Calculated properties

| Compound | Symmetry | Case | Method | Result |
|---|---|---|---|---|
| Dy-Cd compound DyCd3 | Cmcm | (001) surface, DyCd3 termination above DyCd3 | r2SCAN | work function φ 3.8 eV |
| CaRu2GaP | I4mm | - | r2SCAN | ρλ product along the least favorable axis 77.6 ×10⁻¹⁶ Ω m² |
| iron vanadium fluoride (FeVF6) | R-3 | - | r²SCAN+U | net spin moment 0.4 μ_B/atom |
| Sr6Ge2N | P21/c | - | r2SCAN | N quadrupolar coupling magnitude 0.403 MHz; frequency of the uppermost N NQR line 0.373 MHz |
| CaCuO5As | P212121 | - | r2SCAN | second-order elastic constant C11 212 GPa; second-order elastic constant C12 50.0 GPa; second-order elastic constant C13 37.9 GPa; second-order elastic constant C22 85.7 GPa; second-order elastic constant C23 25.5 GPa; second-order elastic constant C33 95.0 GPa |
| MgBaC2N4 | R-3m | - | mBEEF | calculated bandgap energy 3.1 eV |
| TiGe | P63/mmc | - | LDA | cell volume per atom 16 Å3/atom |
| Y3InSe | Pnma | - | r²SCAN+rVV10 | 4p-projected electron count per Se site in the occupied bands 4.5; normalized first moment of the occupied Se 4p projected density of states about E_F -4.94 eV |